{"formula": "trigonal Bi2BaO6", "sg": "#162", "xc": "DFT-HSE06", "calculated lowest direct bandgap [eV]": 2.85, "calculated electronic band gap E_g with SOC included [eV]": 2.84, "expt.": "optical gap = 1.93 eV (diffuse reflectance), optical gap = 2.6 eV (diffuse reflectance)"}
{"formula": "half-Heusler PtTiGe", "case": "In substituting for Ge, optimal growth conditions for forming the defect", "xc": "r2SCAN with HSE06 band edges", "energy of formation for net charge 0 with the electron chemical potential at the VBM [eV]": 0.78, "energy of formation for net charge -1 with the electron chemical potential at the VBM [eV]": 0.82}
{"formula": "monoclinic Hg3Ca3Sb4", "sg": "#8", "xc": "DFT-r2SCAN", "D_calc [g/cm^3]": 6.71, "E_hull (compound itself excluded from the hull) [meV per atom]": 63, "E_coh [eV/atom]": 2.38, "DOS at E_F [per eV per atom]": 0.03}
{"formula": "monoclinic AgLaSr2Se4", "sg": "#10", "xc": "r2SCAN+rVV10", "formation energy from the elements [eV/atom]": -1.87}
{"formula": "Cs2KSb", "sg": "P63/mmc", "xc": "HSE06+D3", "calculated lowest direct bandgap [eV]": 1.10, "D_calc [g/cm^3]": 3.80, "E_hull (compound itself excluded from the hull) [meV per atom]": 30}
{"formula": "monoclinic Sr2CuB2O6", "sg": "#12", "case": "calculated at 600 K", "xc": "DFT-r2SCAN", "phonon thermal conductivity in the a direction inside one 100 nm grain [W m⁻¹ K⁻¹]": 0.92, "intragrain lattice thermal conductivity along b for a grain size of 100 nm [W m⁻¹ K⁻¹]": 2.3, "c-axis lattice thermal conductivity of a single 100 nm grain [W m⁻¹ K⁻¹]": 1.6}
{"formula": "rhombohedral OsKBr6", "sg": "#166", "xc": "DFT-HSE06", "calculated band gap E_g [eV]": 1.27}
{"formula": "monoclinic C12H8AgN2O4", "sg": "#14", "xc": "DFT-HSE06", "largest absolute integrated magnetization in any Ag atomic sphere [μ_B]": 0.49}
{"formula": "m-ZrO2", "case": "vacancy-Si pair (Va_O–Si_Zr)", "xc": "DFT-HSE06", "binding energy E_b (positive means attraction) for Si_Zr^{0} + Va_O^{2+} ⇌ (Si_Zr-Va_O)^{2+} [eV]": 1.11, "binding energy E_b (positive means attraction) for Si_Zr^{0} + Va_O^{0} ⇌ (Si_Zr-Va_O)^{0} [eV]": 0.73, "binding energy E_b (positive means attraction) for Si_Zr^{-} + Va_O^{0} ⇌ (Si_Zr-Va_O)^{-} [eV]": 0.94}
{"formula": "monoclinic Na3FeSiO7C", "sg": "#11", "xc": "DFT-HSE06", "calculated lowest direct bandgap [eV]": 4.12}
{"formula": "orthorhombic Al2SrS4", "sg": "#70", "case": "conduction electrons", "xc": "r2SCAN + SOC", "maximum PF/τ at 300 K with a Seebeck coefficient of at least 100 μV/K in magnitude [×10¹⁰ W/(m K² s)]": 6.6}
{"formula": "orthorhombic Cu5RhMo2", "sg": "#38", "xc": "PET-OMat-S (machine-learned potential)", "VRH shear modulus G [GPa]": 44.16, "VRH Young's modulus [GPa]": 122.2, "Poisson's ratio ν_H in the Hill approximation": 0.384, "speed of sound (longitudinal, polycrystalline) [km s⁻¹]": 4.934, "polycrystalline shear wave velocity [km s⁻¹]": 2.143, "Debye temperature from elastic constants [K]": 304.8}
{"formula": "orthorhombic FeTaSc2", "sg": "#44", "xc": "DFT-r2SCAN", "formation energy from the elements [eV/atom]": 0.09}
{"formula": "CaEuNBr", "sg": "R3m", "xc": "DFT-r2SCAN", "magnetic moment at the Eu site [μ_B]": 6.66, "magnetic moment at the N site [μ_B]": -0.11}
{"formula": "orthorhombic Pt2LaCa3", "sg": "#26", "xc": "DFT-r2SCAN", "plasma energy [eV]": 2.01, "square root of the mean-square Fermi velocity [×10⁵ m/s]": 2.40, "product of resistivity and mean free path [×10⁻¹⁶ Ω m²]": 31.5, "smallest principal plasma frequency [eV]": 1.78, "largest principal plasma frequency [eV]": 2.12, "best-axis ρλ [×10⁻¹⁶ Ω m²]": 27.3}
{"formula": "monoclinic MnCuNa2O4", "sg": "#10", "xc": "r2SCAN+U", "formation energy from the elements [eV/atom]": -1.62}
{"formula": "orthorhombic Ni5La2Si4", "sg": "#69", "xc": "DFT-r2SCAN", "real part of the dielectric function at 633 nm": 2.7, "imaginary part of the relative permittivity at 633 nm": 12}
{"formula": "Ge2Sb2Se5", "sg": "P-3m1", "case": "(01-13) surface, ending in GeSbSe2 over Se, from the bulk band edges", "xc": "DFT-HSE06", "surface EA [eV]": 4.01}
{"formula": "triclinic CoNa4O4", "sg": "#2", "xc": "r2SCAN+U shifted to the HSE06 gap", "long-wavelength limit of the optical refractive index n_∞": 1.79, "ion-clamped dielectric constant": 3.21, "refractive index at 589 nm": 1.88, "static electronic birefringence": 0.048, "double refraction for 589 nm light": 0.055, "V-number": 10}
{"formula": "orthorhombic TiGe3N5", "sg": "#62", "xc": "DFT-r2SCAN", "total magnetic moment per atom [μB/atom]": 0.00}
{"formula": "cubic PbSe(100)/rhombohedral Sb2Te3(0001) interface, lattice match 2", "xc": "r2SCAN+rVV10 with HSE06 band edges", "E_v(PbSe) - E_v(Sb2Te3) [eV]": 0.256, "E_c(PbSe) - E_c(Sb2Te3) [eV]": 0.355}
{"formula": "CaRhIn", "sg": "Pnma", "xc": "DFT-r2SCAN", "remark": "metallic, and in good metals electrons carry most of the heat", "electronic thermal conductivity LσT at 300 K (Wiedemann–Franz) [W m⁻¹ K⁻¹]": 40, "ratio of bulk to shear moduli (K/G)": 3.16, "longitudinal sound velocity [km s⁻¹]": 4.10, "transverse sound velocity [km s⁻¹]": 1.94, "mean sound speed [km s⁻¹]": 2.18, "Debye temperature θ_D [K]": 232, "amorphous limit of the lattice thermal conductivity [W m⁻¹ K⁻¹]": 0.57}
{"formula": "ZrSnTe4", "sg": "Cmc21", "case": "holes", "xc": "HSE06 + SOC", "S at carrier concentration 1e+18 cm⁻³ and T = 900 K [μV K⁻¹]": 101, "S at carrier concentration 1e+19 cm⁻³ and T = 900 K [μV K⁻¹]": 276, "S at carrier concentration 1e+20 cm⁻³ and T = 900 K [μV K⁻¹]": 159, "S at carrier concentration 1e+21 cm⁻³ and T = 900 K [μV K⁻¹]": 64}
{"formula": "CrPd3Pt4", "sg": "I4/mmm", "xc": "r2SCAN + SOC", "μ₀M_spin [T]": 0.32}